Within PET-OMat-S+D3(BJ) (machine-learned potential), MgZn2Cd2HgTe6 (Cm) is found to have a volume of the unit cell of 773.4 Å³, a number of atoms in the cell of 24 and a volume per atom of 32.23 Å³. Within GGA-PBE, Pb2SeTe (R-3m, rhombohedral) is found to have a volume of the unit cell (hexagonal axes) of 391.6 Å³ and a number of atoms in the cell of 12. Within HSE06, Pb3As4O9 (R3, rhombohedral) is found to have a volume of the unit cell (hexagonal axes) of 1073 Å³ and a number of atoms in the cell of 48. C10H12N8S2Zn (C2/c, monoclinic) was studied in r2SCAN+rVV10, where its volume of the unit cell equals 1531 Å³ and its number of formula units Z equals 4. Within r2SCAN+rVV10, CsInTe2 (C2/c, monoclinic) is found to have a volume of the unit cell (Z = 16) of 2746 Å³. PbB2GeO6 (R-3) was studied in MACE-MPA-0 (machine-learned potential), where its volume of the unit cell (hexagonal axes, 30 atoms) equals 340.9 Å³. Within HSE06+D3, Y12In11AlS36 (Pm, monoclinic) is found to have a volume of the unit cell (60 atoms) of 1556 Å³ and a volume per atom of 25.94 Å³. Within GGA-PBE, KCaCO3F (P-6m2) is found to have a volume of the unit cell of 103.4 Å³ and a number of formula units Z of 1. PbAg2IrF8 (P2/m) was studied in r²SCAN, where its volume of the unit cell equals 175.8 Å³ and its number of formula units Z equals 1. Within PET-OMat-S (machine-learned potential), MoInO4 (P-3m1, trigonal) is found to have a volume of the unit cell of 227.5 Å³, a number of atoms in the cell of 12 and a volume per atom of 18.95 Å³. WPtCd (P4/nmm, tetragonal) was studied in r²SCAN, where its volume of the unit cell equals 101.3 Å³ and its number of atoms in the cell equals 6. Within PET-OMAD-S+D3(BJ) (machine-learned potential), W2SeTe3 (P3m1, trigonal) is found to have a volume of the unit cell of 131.5 Å³, a number of formula units Z of 1 and a volume per atom of 21.92 Å³.